Calculated properties

At the r2SCAN meta-GGA level, cubic MnIrPd6 (space group Fm-3m) shows a D(EF) of 1.09 per eV per atom.
At the r2SCAN meta-GGA level, Ti3Fe2 (space group P4/mmm) shows a D(EF) of 0.51 per eV per atom.